Simulation summary

At the rVV10 level, SnSTe (space group P63mc, no. 186) shows a lowest zone-center optical phonon frequency (negative if imaginary) of 25.05 cm^-1.

According to r2SCAN meta-GGA, LiMgPtBi (space group F-43m) has a lowest zone-center optical phonon frequency (negative if imaginary) of 74.37 cm^-1.

According to DFT (PBEsol), Rb2TiCl2Br4 (space group C2/m, no. 12) has a lowest zone-center optical phonon frequency (negative if imaginary) of 20.03 cm^-1, a one-third of the trace of the high-frequency dielectric tensor of 4.137 and a zero-frequency electronic refractive index (directional average) of 2.034.

At the DFT (PBEsol) level, KRhTe2 (space group P-3m1, no. 164) shows a lowest zone-center optical phonon frequency (negative if imaginary) of 89.17 cm^-1.

According to SevenNet-0 (machine-learned potential), Ir4SiGe (space group Pmn21) (remark: doubtful: it relaxed to a cell whose proportions differ from the given one's by over 8%) has a lowest zone-center optical phonon frequency (negative if imaginary) of 47.64 cm^-1.

At the HSE06 hybrid DFT level, TiGeO4 (space group I41/a) shows a lowest zone-center optical phonon frequency (negative if imaginary) of 136.7 cm^-1.

According to SevenNet-0 (machine-learned potential), Cu2InGaSe2S2 (space group Fmm2) (-2.25% uniaxial strain along [010], other dimensions held) has a lowest zone-center optical phonon frequency (negative if imaginary) of 54.18 cm^-1.

At the r2SCAN meta-GGA level, SrMnRuP2 (space group I-4m2) (remark: not the ground state; doubtful: it relaxed to a cell whose proportions differ from the given one's by over 8%) shows a lowest zone-center optical phonon frequency (negative if imaginary) of 100.0 cm^-1.

At the DFT (PBEsol) level, Al6P3AsSb2 (space group P3m1, no. 156) (under uniaxial strain of +1% in the [0001] direction) shows a lowest zone-center optical phonon frequency (negative if imaginary) of 36.45 cm^-1, an average lattice thermal conductivity at 300 K of 16.31 W/m-K, a κ_ph(300 K) perpendicular to the c axis of 21.23 W/m-K and a lattice thermal conductivity (κ_xx + κ_yy + κ_zz)/3 at 300 K with one isotope per element of 16.38 W/m-K.

At the HSE06 hybrid DFT level, La2Ga3C (space group Imm2, no. 44) shows a lowest zone-center optical phonon frequency (negative if imaginary) of -87.77 cm^-1.

According to Tersoff (force field), zinc-blende gallium arsenide (+2.25% [110]/[001] shear strain) has a lowest zone-center optical phonon frequency (negative if imaginary) of 348.4 cm^-1.

At the PET-OMAD-S (machine-learned potential) level, B2NP (space group Pmn21, no. 31) shows a lowest zone-center optical phonon frequency (negative if imaginary) of 230.6 cm^-1, an average lattice thermal conductivity at 300 K of 88.19 W/m-K and a lattice thermal conductivity (κ_xx + κ_yy + κ_zz)/3 at 300 K with one isotope per element of 94.18 W/m-K.